First-principles data

We ran r2SCAN shifted to the HSE06 gap on HgGaPaO$_5$ (C2/c) and found that its threshold energy for direct absorption of 1 per micrometer is 4.12 eV, its theoretical onset–gap separation (E$_{onset}$ − E$_{gap}$) is 0.39 eV, its threshold energy for direct absorption of 10 per micrometer is 4.60 eV, its direct absorption coefficient at 589 nm is 0.00 per μm and its ideal solar cell efficiency for a 0.5 μm thick absorber with direct absorption only is 0.0 %.